r²SCAN+rVV10 gives LiAgTe (space group P4/nmm) a degree of cancellation of the positive thermal expansivity contribution by negative-γ phonon modes at T = 300 K (r2SCAN meta-GGA) of 0.0 %.